According to DFT (r2SCAN), B2 PdBe in Pm-3m has a unit-cell volume (Z = 1) of 22.24 Å³.

According to DFT-PBEsol, Zn$_{3}$CdS$_{4}$ in P$\bar{4}$3m has a cell volume of 163.7 Å³ and a number of formula units Z of 1.

According to DFT-PBEsol, GdAg2In in Fm-3m has a conventional cell volume of 331.6 Å³ and a number of atoms in the cell of 16.

According to DFT (r2SCAN), La9Ir2In8 in Cmmm has a volume of the unit cell (38 atoms) of 1124 Å³.